Calculated properties

At the vdW-DF level, Ag3 Ni1 O6 in Cmmm (keeping the NiCu3O6 lattice) shows a calculated E_g of 0.00 eV.